Computed values

formula	symmetry	method	heat of formation [eV atom⁻¹]
HfSi2	P6222	HSE	-0.50